Computed values

r2SCAN meta-GGA run on Tl6TeO12 (space group R-3) finished: occupation n_5p per Te atom = 1.3, centroid of the occupied Te 5p PDOS (E_VBM = 0) = -4.75 eV, occupation n_2p per O atom = 4.9, centroid of the occupied O 2p PDOS (E_VBM = 0) = -2.07 eV
r2SCAN+U run on triclinic CoCrO12V4 (space group P1) finished: occupation n_3d per Co atom = 7.1, centroid of the occupied Co 3d PDOS (E_VBM = 0) = -4.03 eV, occupation n_3d per Cr atom = 4.0, centroid of the occupied Cr 3d PDOS (E_VBM = 0) = -3.66 eV, occupation n_3d per V atom = 2.9, centroid of the occupied V 3d PDOS (E_VBM = 0) = -5.43 eV
r2SCAN meta-GGA run on tetragonal Pt5SbSi (space group P4/mmm) finished: occupation n_5p per Sb atom = 3.1, band center ε_5p − EF of occupied Sb states = -5.72 eV
r2SCAN meta-GGA run on monoclinic BiCK2O7P (space group P21/m) finished: occupation n_3p per K atom = 6.0, centroid of the occupied K 3p PDOS (E_VBM = 0) = -11.57 eV, occupation n_6s per Bi atom = 1.8, centroid of the occupied Bi 6s PDOS (E_VBM = 0) = -8.38 eV, occupation n_6p per Bi atom = 1.3, centroid of the occupied Bi 6p PDOS (E_VBM = 0) = -4.02 eV
r2SCAN meta-GGA run on Ag2Au6Sn (space group C2/m) finished: occupation n_4d per Ag atom = 9.9, band center ε_4d − EF of occupied Ag states = -4.75 eV, occupation n_5d per Au atom = 9.8, band center ε_5d − EF of occupied Au states = -4.44 eV, occupation n_5s per Sn atom = 1.7, band center ε_5s − EF of occupied Sn states = -7.41 eV
r2SCAN meta-GGA run on monoclinic Ir4Mo2Ni3 (space group C2/m) finished: occupation n_4d per Mo atom = 5.2, band center ε_4d − EF of occupied Mo states = -3.44 eV, occupation n_3d per Ni atom = 8.8, band center ε_3d − EF of occupied Ni states = -1.97 eV, occupation n_5d per Ir atom = 7.9, band center ε_5d − EF of occupied Ir states = -3.68 eV
r2SCAN meta-GGA run on NaS3 (space group P21/c) finished: occupation n_3p per S atom = 4.3, centroid of the occupied S 3p PDOS (E_VBM = 0) = -3.21 eV
r2SCAN+U run on CuNiO2 (space group P63/mmc) finished: occupation n_3d per Cu atom = 9.5, band center ε_3d − EF of occupied Cu states = -3.02 eV, occupation n_3d per Ni atom = 8.1, band center ε_3d − EF of occupied Ni states = -3.45 eV, occupation n_2p per O atom = 5.1, band center ε_2p − EF of occupied O states = -4.18 eV
r2SCAN meta-GGA run on rhombohedral La3O6Sc (space group R-3) finished: occupation n_5d per La atom = 1.2, centroid of the occupied La 5d PDOS (E_VBM = 0) = -1.74 eV, occupation n_4f per La atom = 0.2, centroid of the occupied La 4f PDOS (E_VBM = 0) = -0.95 eV, occupation n_3d per Sc atom = 1.2, centroid of the occupied Sc 3d PDOS (E_VBM = 0) = -1.76 eV
r2SCAN meta-GGA run on SrHfO3 (space group P4mm) finished: occupation n_5d per Hf atom = 1.8, centroid of the occupied Hf 5d PDOS (E_VBM = 0) = -3.00 eV, occupation n_2p per O atom = 5.1, centroid of the occupied O 2p PDOS (E_VBM = 0) = -1.90 eV
r2SCAN+rVV10 run on monoclinic GeTe5Y6 (space group C2/m) finished: occupation n_4d per Y atom = 2.2, occupation n_4s per Ge atom = 1.3, band center ε_4s − EF of occupied Ge states = -8.81 eV, occupation n_4p per Ge atom = 3.2, band center ε_4p − EF of occupied Ge states = -2.36 eV, occupation n_5s per Te atom = 1.6
r2SCAN meta-GGA run on monoclinic Al3Hf4N3Ti2 (space group C2/c) finished: occupation n_5d per Hf atom = 2.8, band center ε_5d − EF of occupied Hf states = -3.01 eV, occupation n_3d per Ti atom = 2.7, band center ε_3d − EF of occupied Ti states = -2.33 eV, occupation n_3p per Al atom = 2.3, band center ε_3p − EF of occupied Al states = -2.89 eV
r2SCAN meta-GGA run on monoclinic Co2Sc3Si4 (space group C2/m) finished: occupation n_3d per Sc atom = 2.0, band center ε_3d − EF of occupied Sc states = -2.25 eV, occupation n_3d per Co atom = 8.0, band center ε_3d − EF of occupied Co states = -2.12 eV, occupation n_3p per Si atom = 3.1, band center ε_3p − EF of occupied Si states = -3.53 eV
r2SCAN meta-GGA run on orthorhombic Cu6Ga6Zr (space group Immm) finished: occupation n_4p per Ga atom = 2.4, band center ε_4p − EF of occupied Ga states = -3.96 eV
r2SCAN+U run on orthorhombic F3InMn (space group Ama2) finished: occupation n_3d per Mn atom = 5.1, centroid of the occupied Mn 3d PDOS (E_VBM = 0) = -2.71 eV, occupation n_5s per In atom = 1.7, centroid of the occupied In 5s PDOS (E_VBM = 0) = -1.77 eV, occupation n_5p per In atom = 0.6, centroid of the occupied In 5p PDOS (E_VBM = 0) = -3.20 eV
r2SCAN meta-GGA run on monoclinic Ag9Pd3Sr (space group C2/m) finished: occupation n_4d per Pd atom = 9.6, band center ε_4d − EF of occupied Pd states = -2.37 eV, occupation n_4d per Ag atom = 9.9, band center ε_4d − EF of occupied Ag states = -4.66 eV